## Hg$_{2}$Ca$_{3}$ (P4/mbm), (211)-oriented surface
r²SCAN results
E$_{surf}$: 0.65 J m⁻²

## calcium tantalum oxynitride (Pmc2$_{1}$), at T = 600 K
r²SCAN results
cubic force at classical thermal amplitudes (% of harmonic): 19
percentage contribution of four-phonon processes to the scattering of heat-carrying phonons: 13
percentage contribution of tunneling to thermal conductivity: 37